First-principles data

r²SCAN with HSE06 band edges gives a cobalt-for-titanium substitution (CoTi) in monoclinic Ca2O8Ti3 (space group C2/m) (Wyckoff position 2a at (0, 0, 0), chemical potentials most favourable to the defect) (remark: further charges may be stable) a formation energy ΔEf with the Fermi level at the center of the bandgap of 0.87 eV.
r²SCAN+rVV10 with HSE06 band edges gives an arsenic-for-sulfur substitution (AsS) in monoclinic HfS3 (space group P2_1/m) (2e position (0.03, 0.25, 0.83), grown under conditions most conducive to this defect) a formation energy ΔEf with the Fermi level at the center of the bandgap of 1.86 eV.
r²SCAN with HSE06 band edges gives a nitrogen-for-sulfur substitution (NS) in trigonal Cu2GeS4Sr (space group P3_221) (Wyckoff 6c, x = 0.1, y = 0.77, z = 0.5, in the chemical potential limit that most favors the defect) a formation energy ΔEf with the Fermi level at the center of the bandgap of 2.18 eV.
r²SCAN with HSE06 band edges predicts that a magnesium-for-yttrium substitution (MgY) in orthorhombic AlO6Y3 (space group Cmc2_1) (8b site (0.19, 0.39, 0.04), under growth conditions most favorable to the defect) has a formation energy ΔEf with the Fermi level at the center of the bandgap of 0.08 eV.
r²SCAN with HSE06 band edges predicts that an arsenic-for-chromium substitution (AsCr) in tetragonal CaCrO4 (space group I4_1/amd) (at the allowed chemical potentials that minimize its formation energy) (remark: further charges may be stable) has a formation energy ΔEf with the Fermi level at the center of the bandgap of 1.50 eV.
r²SCAN with HSE06 band edges gives an arsenic-for-silicon substitution (AsSi) in monoclinic K6O7Si2 (space group P2_1/c) (at the allowed chemical potentials that minimize its formation energy) a formation energy ΔEf with the Fermi level at the center of the bandgap of 1.00 eV.
r²SCAN with HSE06 band edges gives a lanthanum-for-calcium substitution (LaCa) in diopside (CaMgO6Si2) (space group C2/c) (at the allowed chemical potentials that minimize its formation energy) (remark: further charges may be stable) a formation energy ΔEf with the Fermi level at the center of the bandgap of -0.36 eV.
r²SCAN+rVV10 with HSE06 band edges predicts that Se vacancy in PdGeSeS2 (space group C2/m) (in the growth that favours it most) (remark: further charges may be stable) has a formation energy ΔEf with the Fermi level at the center of the bandgap of 1.58 eV.
r²SCAN with HSE06 band edges gives Al on Si's site in Ba3Si2B6O16 (space group P-1) (in the growth that favours it most) (remark: further charges may be stable) a formation energy ΔEf with the Fermi level at the center of the bandgap of -1.00 eV.
r²SCAN with HSE06 band edges predicts that interstitial nitrogen (N(i)) in wurtzite-derived N2SiZn (at the allowed chemical potentials that minimize its formation energy) has a formation energy ΔEf with the Fermi level at the center of the bandgap of 5.99 eV.
r²SCAN with HSE06 band edges gives silicon on the tin site (SiSn) in tetragonal P4SiSnZn2 (space group I-4) (at the allowed chemical potentials that minimize its formation energy) a formation energy ΔEf with the Fermi level at the center of the bandgap of 0.14 eV.
r²SCAN with HSE06 band edges predicts that a vacancy on the bismuth sublattice (VBi) in Bi2O7Pt2 pyrochlore (chemical potentials set by the host's decomposition products) has a formation energy ΔEf with the Fermi level at the center of the bandgap of 0.84 eV.